In0.3125Ga0.6875N/In0.1875Ga0.8125N on In0.3125Ga0.6875N(0001) / HSE06 + SOC / conduction band discontinuity ΔE<sub>c</sub> (positive if higher in In<sub>0.1875</sub>Ga<sub>0.8125</sub>N) 0.239 eV / calculated band gap E<sub>g</sub> of In<sub>0.3125</sub>Ga<sub>0.6875</sub>N 1.979 eV / calculated band gap E<sub>g</sub> of In<sub>0.1875</sub>Ga<sub>0.8125</sub>N 2.329 eV
Sr<sub>3</sub>WO<sub>6</sub> [R-3], Sr<sub>i</sub> center, under the most favorable growth conditions for the defect / r²SCAN with HSE06 band edges (remark: further charges may be stable) / ΔE<sub>f</sub>(q = +2) with the Fermi energy at the VBM -3.97 eV
Nb<sub>3</sub>AlC<sub>2</sub> [P6<sub>3</sub>/mmc] / LDA / bulk modulus B<sub>0</sub> 223 GPa
La<sub>2</sub>YPt<sub>2</sub>AgIn<sub>3</sub> [Amm2] / r2SCAN / (ρλ)_max (worst transport axis) 44.4 ×10⁻¹⁶ Ω m²
ZrTe2At2 [P-1] / r²SCAN+rVV10 / per-atom electron population of the occupied At(6p) states 5.2 / band center ε_6p − E<sub>VBM</sub> of occupied At states -2.31 eV
SrPt<sub>4</sub>O<sub>8</sub> [R-3m], fixed SrNi<sub>4</sub>O<sub>8</sub> cell / r2SCAN / lowest zone-center optical phonon frequency (negative if imaginary) -301.7 1/cm
CrIrPt2 [P4/mmm] / r2SCAN / color coordinate L* 82 / CIELAB red-green coordinate a* 3 / CIELAB b* -4 / chroma C* 5
Y<sub>3</sub>Ir<sub>2</sub>CuAl<sub>3</sub> [P-62m] / r2SCAN / bulk resistivity at room temperature 40.2 μΩ·cm
Ta<sub>2</sub>Fe<sub>3</sub>Ge [P6<sub>3</sub>/mmc] / r2SCAN / germanium electric field gradient (V<sub>zz</sub>) -4.01 ×10²¹ V/m² / asymmetry parameter η of the Ge EFG tensor 0.00 / magnitude of e²qQ/h at the Ge site 19.0 MHz / highest pure quadrupole resonance frequency of germanium 3.16 MHz
Ti2Si [P63/mmc] / r2SCAN / real part of the relative permittivity at 633 nm 0.41 / imaginary part of the dielectric function at 633 nm 22
Ti8Sn2Sb [C2/m] / r2SCAN / largest on-site spin moment (sphere-integrated) 1.04 Bohr magnetons
SrPtGaGe<sub>2</sub> [I-4m2] / r2SCAN / N(E<sub>F</sub>) 0.24 per eV per atom
ZrIr<sub>2</sub>Pt [P4/mmm] / TM / density of states within about 0.4 eV of the Fermi energy 0.531 states/eV per atom
Ti<sub>2</sub>RhIrAs<sub>2</sub> [Pm], Te<sub>As</sub> center, site 1a: 0.37 0 0.12 / HSE06 (remark: further charges may be stable) / (0/1+) defect level above the top of the valence band 1.61 eV / donor ionization energy (0/1+) 0.11 eV
LaBO<sub>3</sub> [Cmcm], temperature: 300 / r2SCAN / Λ<sub>50</sub> at 300 K (phonon BTE, r2SCAN) 1.4 nm
Sr<sub>3</sub>HgIn [Cmcm] / r2SCAN / (ρλ)_max (worst transport axis) 33.1 ×10⁻¹⁶ Ω m²
Cu<sub>2</sub>InGaTe<sub>2</sub>Se<sub>2</sub> [C2] / HSE06 / calculated minimum vertical gap between the valence and conduction bands 0.98 eV / calculated energy gap including spin-orbit interaction 0.81 eV / calculated smallest direct gap including spin–orbit coupling (SOC) 0.81 eV
Al<sub>4</sub>P<sub>2</sub>AsSb [P-4m2] / PBEsol / lowest zone-center optical phonon frequency (negative if imaginary) 65.54 1/cm
PdGaO2 [R-3m] / r2SCAN / intraband plasma frequency 3.86 eV / Fermi velocity v<sub>F</sub> (rms) 7.43 ×10⁵ m/s / ρλ 24.6 ×10⁻¹⁶ Ω m² / min. plasma freq. 1.08 eV / largest principal value of ω<sub>p</sub> 4.66 eV / ρ × λ (best axis) 16.9 ×10⁻¹⁶ Ω m²
C11b Cr<sub>2</sub>Al [I4/mmm], uniaxial strain ε = -1% along [100] / HSE06 / mean atomic volume 12.1 Å^3/atom
SrCo(SeO<sub>4</sub>)<sub>2</sub> [R-3], 300 K / r²SCAN+U / phonon frequency at which cumulative κ<sub>lat</sub> reaches 50% of the total 54 1/cm / phonon frequency at which cumulative κ<sub>lat</sub> reaches 90% of the total 221 1/cm
TlRuSbO<sub>6</sub> [P312] / r2SCAN / mean atomic volume 12.6 Å^3/atom
Ba<sub>2</sub>AuTlO<sub>4</sub> [P4/mmm] / MACE-MPA-0 (machine-learned potential) / mean atomic volume 20.4 Å^3/atom
C12H16N2O4S [C2] / r²SCAN+rVV10 / calculated bandgap energy 4.04 eV
MgPt<sub>5</sub>As [P4/mmm] / HSE06 / mean atomic volume 15.7 Å^3/atom
ScMg2Si2 [P4/mmm] / r2SCAN / calculated bandgap energy 0.00 eV
C<sub>12</sub>H<sub>19</sub>BiCl<sub>2</sub>N<sub>2</sub> [P-1] / r2SCAN / non-SOC r2SCAN band gap 3.92 eV
CaHfO3/LaGaO3 on SrTiO3(001) / a dielectric-dependent hybrid + SOC (remark: this method failed a lab check: barrier for electrons) / conduction band discontinuity ΔE<sub>c</sub> (positive if higher in LaGaO<sub>3</sub>) -0.680 eV
pyrite-type PdN<sub>2</sub>, 300 K / r2SCAN / frequency below which phonons contribute 50% of κ<sub>L</sub> in 100 nm grains 99 1/cm / frequency below which phonons contribute 90% of κ<sub>L</sub> in 100 nm grains 146 1/cm
TiPdZn [I4mm] / r2SCAN / average Bader charge of Ti 1.36 e / average Bader charge of Pd -1.06 e / average Bader charge of Zn -0.29 e
Fe<sub>5</sub>Co<sub>6</sub>Si [Immm] / r2SCAN / bulk modulus B<sub>0</sub> 204 GPa
glassy SiAlON (37.4 at.% Si, 3.7 at.% Al, 15.9 at.% O and 43 at.% N) / r²SCAN+rVV10 (remark: a learned potential made the glass) / harmonic phonon specific heat at 500 K 0.962 J g⁻¹ K⁻¹ / harmonic phonon specific heat at 600 K 1.03 J g⁻¹ K⁻¹